Calculated properties

formula  space group  method  refractive index perpendicular to the c axis at 589 nm  refractive index n_c at 589 nm
TlCeTeS  R3m  r2SCAN+rVV10 shifted to the HSE06 gap  2.63  2.64
Cs3Te2S  P-62m  r2SCAN+rVV10 shifted to the HSE06 gap  1.93  2.50